Rb2Tl2SnBr6 (C2/m) | r2SCAN+rVV10 shifted to the HSE06 gap | principal refractive index at 589 nm (axis inclined 31° to c) 2.04 | index of refraction along b at a wavelength of 589 nm 2.14 | 589 nm refractive index along an indicatrix axis inclined at 51° to a 2.15